| Compound | Space group | Functional | Tuned amount of Fock exchange in the short range [%] | ⟨r²⟩ − ⟨r⟩² of the Wannier function used for tuning [Å²] |
|---|---|---|---|---|
| Ca$_4$ZnO$_5$ | I4 | an optimally tuned hybrid (PBE-based) | 26.7 | 1.20 |
| BeGeAs$_2$ | Pmc2$_1$ | an optimally tuned hybrid (PBE-based) | 24.7 | 3.52 |
| Cu$_2$ZnSiSeS$_3$ | P1 | an optimally tuned hybrid (PBE-based) | 24.9 | 4.75 |
| KCdAs | P4/nmm | an optimally tuned hybrid (PBE-based) | 23.4 | 4.04 |
| Sr$_2$Sb$_2$O$_7$ | Imma | an optimally tuned hybrid (PBE-based) | 28.0 | 1.10 |